Calculated properties

1. CuGaS2 (Cc): r²SCAN unit cell volume (Z = 4) 297.5 Å³
2. V3Rb2Fr2F10 (I4/mmm, tetragonal): r2SCAN+U unit cell volume 570.2 Å³, number of formula units Z 2
3. CuK5Sb2 (R-3m, rhombohedral): r2SCAN+rVV10 unit cell volume (hexagonal axes, Z = 3) 838.3 Å³
4. Hg2Zn3S4Se (R3m): r²SCAN unit cell volume (hexagonal axes, 30 atoms) 679.2 Å³